Formula, Space group, System, Functional, Change in distance of the outermost B atoms from the slab midplane on relaxation [Å]
W3B, Cmcm, "(010) surface, ending in B over 2 W", DFT-r2SCAN, -0.59